crystal	space group	system	theory	remark	result
BO3Sm	P-1	point defect O_i	r²SCAN with HSE06 band edges	further charges may be stable	emission width at 300 K (electron capture at charge -1) 0.92 eV
RuSSb(100) slab	P2_1/c	top layer S, then Ru, from the bulk band edges	r²SCAN	-	surface ionization energy 5.17 eV